First-principles data

Cu4CaP2 in P4_2/mnm, no. 136 by r2SCAN -> energy above hull 0.0 meV/atom, cohesive energy 4.00 eV/atom, states at Fermi level 0.17 per eV per atom, unenhanced Sommerfeld coefficient 2.80 mJ/(mol K²), density 5.96 g/cm³
Ga4Mn4WCr3Mo4 in P-43m, no. 215 by PBEsol+DMFT -> electronic heat capacity coefficient γ 114.88 mJ/(mol K²)
Rb2Si4O9 in P6_3/m, no. 176 by r2SCAN -> vibrational entropy (50 K) 20 J/(mol K), vibrational entropy (100 K) 66 J/(mol K), vibrational entropy (200 K) 164 J/(mol K), vibrational entropy (298 K) 249 J/(mol K), vibrational entropy (600 K) 450 J/(mol K), vibrational entropy (1000 K) 624 J/(mol K) [measured: Rb2Si4O9 (phase not stated): standard entropy = 71 cal/(mol K) (298 K)]
Ni2MoSi2 in P2_1/c, no. 14 by PET-MAD, harmonic, at constant volume, on a structure that the potential relaxed and DFT didn't -> harmonic heat capacity at 298 K by a learned potential 109.0 J/(mol K)
Zn6RhMg12 in R-3, no. 148 by r2SCAN -> energy above hull 47 meV/atom, cohesive energy 1.95 eV/atom, states at Fermi level 0.32 per eV per atom, unenhanced Sommerfeld coefficient 14.1 mJ/(mol K²), density 3.69 g/cm³
CoTa in Pm-3m, no. 221 by PBEsol+DMFT (remark: not the ground state) -> electronic heat capacity coefficient γ 13.514 mJ/(mol K²)
InAuNi2 in P4/mmm, no. 123 by r2SCAN -> lowest optical phonon at the zone centre (negative if imaginary) 99.20 cm⁻¹, mean linear thermal expansion coefficient at 300 K 13.79 10⁻⁶/K, mean Grüneisen parameter at 300 K 2.438, heat capacity at constant pressure at 300 K 99.72 J/(mol K), entropy at 298.15 K 149.92 J/(mol K)
PuPdTlS3 in Cmcm, no. 63 by r2SCAN -> energy above hull 77 meV/atom, cohesive energy 4.17 eV/atom, states at Fermi level 0.21 per eV per atom, unenhanced Sommerfeld coefficient 3.00 mJ/(mol K²), density 7.70 g/cm³, formation energy with spin-orbit coupling -1.106 eV/atom
AlTaTi in P6_3/mmc, no. 194 by r2SCAN -> vibrational entropy (50 K) 5.1 J/(mol K), vibrational entropy (100 K) 21.6 J/(mol K), vibrational entropy (200 K) 55.5 J/(mol K), vibrational entropy (298 K) 80.7 J/(mol K), vibrational entropy (600 K) 130.2 J/(mol K), vibrational entropy (1000 K) 167.7 J/(mol K)
ZrMgSb2 in Imm2, no. 44 by r2SCAN+rVV10 -> energy above hull 62 meV/atom, cohesive energy 3.94 eV/atom, states at Fermi level 0.22 per eV per atom, unenhanced Sommerfeld coefficient 2.08 mJ/(mol K²), density 5.80 g/cm³, formation energy with spin-orbit coupling -0.592 eV/atom
Fe8ZrSc3 in R3m, no. 160 by r2SCAN -> energy above hull 0.0 meV/atom, cohesive energy 4.78 eV/atom, states at Fermi level 0.28 per eV per atom, unenhanced Sommerfeld coefficient 7.9 mJ/(mol K²), density 6.36 g/cm³
AlZrHf2C4 in Pmmm, no. 47 by PBEsol -> lowest optical phonon at the zone centre (negative if imaginary) 126.1 cm⁻¹, mean linear thermal expansion coefficient at 300 K 7.141 10⁻⁶/K, mean Grüneisen parameter at 300 K 1.789, heat capacity at constant pressure at 300 K 156.96 J/(mol K), entropy at 298.15 K 153.76 J/(mol K)